Calculated properties

At the r2SCAN meta-GGA level, Co2Ni2Pt (C2/m) shows a unscreened plasma energy of free electrons of 6.07 eV, a least unscreened plasma energy over polarisations of 5.92 eV, a plasmonic quality −ε1/ε2 at 633 nm of 0.42, a sunlight absorbed by an opaque piece of 29 %, a daylight through a 10 nm film of 17 % and a width of hyperbolic range of 0.00 eV.
According to r2SCAN meta-GGA, LaYCu10 (Pmmm) has a unscreened plasma energy of free electrons of 4.98 eV, a least unscreened plasma energy over polarisations of 3.87 eV, a lowest plasmon of 9.62 eV, a plasmonic quality −ε1/ε2 at 633 nm of 0.82, a sunlight absorbed by an opaque piece of 31 % and a daylight through a 10 nm film of 40 %.
At the r2SCAN meta-GGA level, Ta14WRu (Cmmm) shows a unscreened plasma energy of free electrons of 5.76 eV, a least unscreened plasma energy over polarisations of 4.28 eV, a lowest plasmon of 22.48 eV, a plasmonic quality −ε1/ε2 at 633 nm of 0.16, a sunlight absorbed by an opaque piece of 35 % and a daylight through a 10 nm film of 25 %.
According to r2SCAN meta-GGA, filled skutterudite CaFe4P12 has a unscreened plasma energy of free electrons of 1.43 eV, a lowest plasmon of 21.30 eV, a sunlight absorbed by an opaque piece of 59 %, a daylight through a 10 nm film of 31 % and a mean interband ε2 from 800 to 2500 nm of 9.7.
According to r2SCAN meta-GGA, CaIn (Pm-3m) has a unscreened plasma energy of free electrons of 6.38 eV, a lowest plasmon of 10.64 eV, a plasmonic quality −ε1/ε2 at 633 nm of 1.0, a sunlight absorbed by an opaque piece of 33 %, a daylight through a 10 nm film of 39 % and a mean interband ε2 from 800 to 2500 nm of 12.
At the r2SCAN meta-GGA level, HoIr2Si2 (I4/mmm) shows a unscreened plasma energy of free electrons of 4.53 eV, a least unscreened plasma energy over polarisations of 3.92 eV, a lowest plasmon of 18.47 eV, a sunlight absorbed by an opaque piece of 47 %, a daylight through a 10 nm film of 32 % and a width of hyperbolic range of 0.00 eV.
According to r2SCAN meta-GGA, TiTaPdPt (P4mm) has a unscreened plasma energy of free electrons of 4.30 eV, a least unscreened plasma energy over polarisations of 3.40 eV, a lowest plasmon of 12.65 eV, a plasmonic quality −ε1/ε2 at 633 nm of 0.04, a sunlight absorbed by an opaque piece of 41 % and a daylight through a 10 nm film of 19 %.
According to r2SCAN meta-GGA, Ca2In3Sn4 (C2/m) has a unscreened plasma energy of free electrons of 5.64 eV, a least unscreened plasma energy over polarisations of 4.99 eV, a lowest plasmon of 12.19 eV, a plasmonic quality −ε1/ε2 at 633 nm of 0.83, a sunlight absorbed by an opaque piece of 25 % and a daylight through a 10 nm film of 15 %.
At the r2SCAN+U level, Eu2UF8 (I4/mmm) shows a unscreened plasma energy of free electrons of 0.26 eV, a least unscreened plasma energy over polarisations of 0.14 eV, a lowest plasmon of 0.17 eV, an interband onset of 9.25 eV, a width of clear window above plasmon of 9.07 eV and a sunlight absorbed by an opaque piece of 94 %.
According to r2SCAN meta-GGA, LaRuSn (Pnma) has a unscreened plasma energy of free electrons of 3.27 eV, a least unscreened plasma energy over polarisations of 2.82 eV, a lowest plasmon of 13.36 eV, a sunlight absorbed by an opaque piece of 49 %, a daylight through a 10 nm film of 30 % and a width of hyperbolic range of 0.00 eV.
According to r2SCAN meta-GGA, Ni2Pd (I4/mmm) has a unscreened plasma energy of free electrons of 6.68 eV, a least unscreened plasma energy over polarisations of 6.18 eV, a plasmonic quality −ε1/ε2 at 633 nm of 1.1, a sunlight absorbed by an opaque piece of 26 %, a daylight through a 10 nm film of 26 % and a width of hyperbolic range of 0.00 eV.
According to r2SCAN meta-GGA, Sr2Zn7 (R-3m) has a unscreened plasma energy of free electrons of 4.23 eV, a least unscreened plasma energy over polarisations of 3.13 eV, a lowest plasmon of 11.29 eV, a plasmonic quality −ε1/ε2 at 633 nm of 0.86, a sunlight absorbed by an opaque piece of 28 % and a daylight through a 10 nm film of 26 %.